a-SiO<sub>2</sub>–Al<sub>2</sub>O<sub>3</sub>–ZrO<sub>2</sub> (57 mol% SiO<sub>2</sub>, 21.2 mol% Al<sub>2</sub>O<sub>3</sub>, 21.8 mol% ZrO<sub>2</sub>) by r2SCAN+rVV10 (remark: a learned potential made the glass) -> mass density (ρ) 3.146 g/cc, Young modulus 95.723 GPa, avg. CN of cations 4.515, mean bond length ⟨d⟩ 1.806 Å, E<sub>form</sub> -3.135 eV per atom